compound & space group & method & remark & total spin moment [μB per formula unit] \\
\hline
Tb$_{2}$FeRuSi$_{2}$ & P$\bar{4}$m2 & r2SCAN+rVV10 & 4f moments left out & 0.13 \\